Computed values

Task: estimate the DFT-r2SCAN result for La2CN3Cl (space group Cmmm, orthorhombic) (at 600 K).
Answer: median heat-carrier speed in the most thermally conductive direction 1.9 km/s

Task: estimate the DFT-PBEsol result for AlMoMnW (space group F-43m, cubic) (on the lattice of WMnFeAl).
Answer: lowest ω_opt(Γ) (< 0 if imaginary) 213.1 cm⁻¹

Q: What does HSE06 with spin–orbit coupling give for the junction between AlGaAs (18.75% Al) and GaAsSb (43.75% Sb), (001) orientation, at the in-plane lattice constant of GaAs?
A: The conduction band offset (GaAs0.5625Sb0.4375 relative to Al0.1875Ga0.8125As) is 0.0282 eV, the valence band offset (Al0.1875Ga0.8125As relative to GaAs0.5625Sb0.4375) is -0.696 eV, the calculated energy gap of Al0.1875Ga0.8125As is 1.53 eV and the calculated energy gap of GaAs0.5625Sb0.4375 is 0.866 eV.

Q: What does r2SCAN+U give for CuPdRh2O6 (space group Cmmm)?
A: The imaginary part of the dielectric constant due to interband transitions at 0.5 eV is 29, the imaginary part of the dielectric constant due to interband transitions at 0.75 eV is 15, the imaginary part of the dielectric constant due to interband transitions at 1 eV is 9.4, the imaginary part of the dielectric constant due to interband transitions at 1.25 eV is 4.7, the imaginary part of the dielectric constant due to interband transitions at 1.5 eV is 4.2 and the imaginary part of the dielectric constant due to interband transitions at 2 eV is 6.0.

Task: estimate the DFT-r2SCAN result for GaLiRb2F6 (space group R-3m, rhombohedral).
Answer: mean Rb Bader volume 22.7 Å^3, mean Li Bader volume 3.2 Å^3, mean Ga Bader volume 6.4 Å^3 and mean F Bader volume 14.1 Å^3

Task: estimate the DFT-r2SCAN result for Ag2CuBa8 (space group C2/m, monoclinic).
Answer: distance to the convex hull 72 meV/atom, energy of cohesion 2.39 eV/atom and calculated density 4.69 g/cm³

Q: What does DFT-r2SCAN give for Pd2RhTa (space group P4/mmm, tetragonal)?
A: The bulk modulus B0 is 248 GPa.

Q: What does PET-OMAD-S (machine-learned potential) give for Al2Ga3N4Sb (space group R3m, rhombohedral) (remark: without LO-TO splitting)?
A: The highest-frequency Γ mode without LO–TO splitting is 754 cm⁻¹.

Task: estimate the r2SCAN+U result for Sr3CaMnO6 (space group R-3c).
Answer: bulk/shear modulus ratio 1.62, longitudinal sound velocity vL 6.46 km/s, sound velocity vT (shear mode) 3.76 km/s, average sound speed v_avg 4.17 km/s, θ_Debye 517 K and theoretical minimum κL 1.3 W/m-K

Task: estimate the optB86b-vdW result for Au2Ag2Pd (space group Pmmn, orthorhombic) (2 + 2 superlattice) (remark: doubtful).
Answer: average DOS within approximately ±0.4 eV of the Fermi level 0.309 states/eV per atom

Q: What does r2SCAN shifted to the HSE06 gap give for Al3SnB4O12 (space group R32, rhombohedral)?
A: The calculated onset–gap separation (E_onset − E_gap) is 0.01 eV, the photon energy at which the direct absorption coefficient reaches 10 μm⁻¹ is 1.08 eV, the direct absorption coefficient at 589 nm is 0.00 per μm and the maximum theoretical PV efficiency for a 0.5-micrometer-thick absorber (direct absorption only) is 17.6 %.

Q: What does DFT-HSE06 give for In5Al3Pd2Ce (space group Cm, monoclinic) (+1.5% biaxial strain in the (100) plane)?
A: The average DOS within approximately ±0.4 eV of the Fermi level is 0.218 states/eV per atom, the spin polarization around the Fermi energy is 0.29 % and the maximum local spin moment is 1.014 Bohr magnetons.